Calculated properties

| formula | symmetry | case | functional | remark | result |
|---|---|---|---|---|---|
| (110)-oriented Ba3Sb2O surface | Pbam | outermost layer Ba, subsurface O | r²SCAN+rVV10 | - | work function 3.52 eV |
| Cd/AlSb(001) stack | - | - | r²SCAN with HSE06 band edges | this method failed a lab check: a barrier's change between two contacts on one III–V crystal; this method failed a lab check: a barrier's change between two nitrides or other such compounds on Si or Ge | electron barrier 1.25 eV; hole barrier 0.32 eV |
| CoMoO3(SeO3)·H2O | P-1 | - | r²SCAN+U | - | mean phonon frequency (Co) 189 cm-1; mean phonon frequency (Mo) 281 cm-1; mean phonon frequency (H) 1661 cm-1; mean phonon frequency (Se) 256 cm-1; mean phonon frequency (O) 442 cm-1 |
| Sr2Zn3Al | Cm | - | DFT-PBEsol | - | lattice constant a 10.81 Å; lattice constant b 4.635 Å; lattice constant c 7.685 Å; density 4.763 g/cm³; mean distance to the nearest neighbour 2.843 Å; β of the conventional cell 133.8 ° |
| NbTi2AlB | P4/mmm | - | HSEsol | - | density of states within about 0.2 eV of the Fermi level 0.426 states/eV per atom; shear modulus (Hill average) 108.5 GPa; Young's modulus (Hill average) 266.8 GPa; elastic constant C11 354.9 GPa; elastic constant C12 51.08 GPa; elastic constant C13 70.91 GPa |
| TlSrVO4 | P212121 | - | DFT-r2SCAN | - | shear modulus 32.0 GPa; Young's modulus 82.3 GPa; Poisson ratio 0.29; density 6.08 g/cm³; hydrostatic bulk modulus 64.6 GPa; universal anisotropy index 0.10 |
| AgCd2GaS4 | Pmn2_1 | cadmium-on-silver antisite defect | r²SCAN with HSE06 band edges | further charges may be stable | transition level above valence band (+1/0) 2.19 eV; transition level below conduction band (+1/0) 0.03 eV |
| Zr4RuCu | Cmmm | -1% biaxial strain in the (100) plane | DFT-HSE06 | - | lowest optical phonon at the zone centre (negative if imaginary) 104.2 cm⁻¹ |
| Pt3Te2 | R32 | - | PBEsol+SOC | - | highest phonon energy 24 meV |
| MnNi2Rh | P4/mmm | - | DFT-r2SCAN | - | resistivity times mean free path along worst axis 7.34 ×10⁻¹⁶ Ω m²; spin polarisation of current 26 % |
| ordered Mg0.5Cd0.5Te | Cm | nitrogen on the tellurium site, site 2a at 0.81 0 0.93 | DFT-HSE06 | further charges may be stable | transition level above valence band (+1/-1) 0.25 eV; transition level below conduction band (+1/-1) 2.14 eV |
| orthorhombic K2Se3(110)/orthorhombic GeS(100) stack | - | - | r²SCAN+rVV10 with HSE06 band edges | - | valence offset (film less substrate) -0.0809 eV; conduction offset (film less substrate) -0.286 eV |